* WMoS4 [Pmma], temperature: 300, carriers: electrons, doping: 19: AMSET in r2SCAN with spin-orbit coupling n-type Seebeck coefficient S (10¹⁹ cm⁻³, 300 K, AMSET) -386 uV/K